Simulation summary

Task: estimate the r2SCAN result for Sr2LaSbO6 [R-3].
Answer: Pugh's ductility index (B/G) 2.55, speed of sound (longitudinal) 5.76 km s⁻¹, speed of sound (transverse waves) 2.92 km s⁻¹, average sound speed v_avg 3.27 km s⁻¹, Debye temp. 393 K and glass limit of κ_lat 1.0 W/m-K